Pd₃CuGa intermetallic in Cmcm / r2SCAN / energy of formation: -0.4 eV per atom
MoPd₂Au intermetallic in R3̄m / r2SCAN / permittivity at 633 nm (ε1): -8.6 / permittivity at 633 nm (ε2): 24
a-Nb-La-Ti-O (cation ratio Nb:La:Ti = 60:34:6) / r2SCAN with HSE06's shift (remark: a learned potential made the glass) / calculated Tauc gap: 4.327 eV / refractive index at 633 nm: 2.121
iron cobalt germanide FeCo₂Ge₄ in C2/m / r2SCAN / energy of formation: 0.1 eV per atom
neptunium nitride NpN₂ in Fm3̄m / HSE06 (remark: doubtful) / shear modulus (Hill average): 54.21 GPa / Young's modulus (Hill average): 147.5 GPa / elastic constant C11: 391.7 GPa / elastic constant C12: 67.88 GPa / elastic constant C44: 20.42 GPa / Poisson's ratio (Hill average): 0.360
C₁₉H₁₇N₃ in P1̄ / r2SCAN+rVV10 / electrons per atom (filled shells, C 2p): 2.8 / band centre from the valence band top (filled shells, C 2p): -5.48 eV / electrons per atom (filled shells, H 1s): 0.7 / band centre from the valence band top (filled shells, H 1s): -6.44 eV / electrons per atom (filled shells, N 2p): 3.2 / band centre from the valence band top (filled shells, N 2p): -4.72 eV
UFe8Al4 in I4/mmm / r2SCAN / magnetisation: 1.02 T / spin polarisation at Fermi level: -21 %
VSe₂–1L SnO interface / r2SCAN+rVV10 with HSE06 band edges (remark: this method failed a lab check: a barrier's change between two contacts, against spectra) / electron barrier: 2.72 eV / hole barrier: 1.27 eV